1. Mn5Si3-type Zr5Si3: r2SCAN-L formation energy from the elements -0.8 eV/atom; vs experiment: formation enthalpy -146.7 kcal/mol (298 K)
2. YbPdTl in P-62m: r2SCAN meta-GGA Tl 6s PDOS per atom integrated over occupied states 1.2, centre of gravity of the occupied Tl 6s states with respect to the Fermi energy -6.99 eV, Tl 6p PDOS per atom integrated over occupied states 2.0, centre of gravity of the occupied Tl 6p states with respect to the Fermi energy -2.41 eV